First-principles data

compound, space group, theory, remark, result
La2CrMoO6, I4/m, DFT-PBE, -, volume of the unit cell (Z = 2) 249.4 Å³
tetragonal Cu2FeI4, #121, r2SCAN+rVV10, -, volume of the unit cell (14 atoms) 427.0 Å³
rhombohedral Er2BiTe, #166, SevenNet-l3i5 (machine-learned potential), -, volume of the unit cell (hexagonal axes) 358.4 Å³; number of atoms in the cell 12
cubic TiAuAl, #216, HISS, -, volume of the unit cell 220.2 Å³; number of formula units Z 4
PtNi5, P2/m, r2SCAN+rVV10, -, volume of the unit cell (Z = 1) 67.91 Å³; volume per atom 11.32 Å³
hexagonal Sc3In, P63/mmc, r2SCAN-L, -, volume of the unit cell 184.8 Å³; number of formula units Z 2
tetragonal FeRu, #123, PBE+D2, doubtful, volume of the unit cell (2 atoms) 23.36 Å³
Ti3Co5, Cmmm, MACE-MPA-0 (machine-learned potential), -, volume of the unit cell (16 atoms) 197.2 Å³; volume per atom 12.32 Å³
tetragonal PbSnSeTe, #123, WC, -, volume of the unit cell (4 atoms) 122.2 Å³
HgZn2Se3, Imm2, DFT-PBEsol, -, volume of the unit cell 291.6 Å³; number of atoms in the cell 12; volume per atom 24.30 Å³
rhombohedral SrPdF6, #166, DFT-HSE06, -, volume of the unit cell (hexagonal axes) 320.3 Å³; number of atoms in the cell 24
trigonal In6P3AsSb2, #156, DFT (LDA), -, volume of the unit cell 338.1 Å³; number of atoms in the cell 12; volume per atom 28.17 Å³
GaAlP2, P3m1, MS2, -, volume of the unit cell 165.0 Å³; number of atoms in the cell 8; volume per atom 20.62 Å³
Cd2SeS, P-4m2, DFT-r2SCAN, -, volume of the unit cell 108.7 Å³; number of formula units Z 1
rhombohedral Ca8BiIn15O32, #166, r2SCANh, -, volume of the unit cell (hexagonal axes) 2407 Å³; number of atoms in the cell 168
orthorhombic LuThPt2, #38, DFT-r2SCAN, -, volume of the unit cell 181.4 Å³; number of formula units Z 2; volume per atom 22.68 Å³
trigonal TiTa2Nb3N6, #156, DFT-r2SCAN, -, volume of the unit cell (Z = 1) 128.1 Å³
rhombohedral Ti6N, #148, DFT-r2SCAN, -, volume of the unit cell (hexagonal axes) 322.8 Å³; number of atoms in the cell 21
BeCd3HgTe5, P1, PET-OMat-S (machine-learned potential), -, volume of the unit cell (Z = 1) 331.3 Å³; volume per atom 33.13 Å³
orthorhombic InGa2N3, #36, GFN1-xTB (tight binding), -, volume of the unit cell 340.0 Å³; number of formula units Z 4
hexagonal UTaB4, #191, DFT-r2SCAN, -, volume of the unit cell 60.60 Å³; number of formula units Z 1
tetragonal YCuOS, #129, DFT-HSE06, -, volume of the unit cell (Z = 2) 121.9 Å³
rhombohedral Sc6TeS12, #148, PET-OMat-S (machine-learned potential), -, volume of the unit cell (hexagonal axes) 1203 Å³; number of formula units Z 3
orthorhombic cesium vanadium trioxide, #57, rev-vdW-DF2, -, volume of the unit cell (20 atoms) 383.4 Å³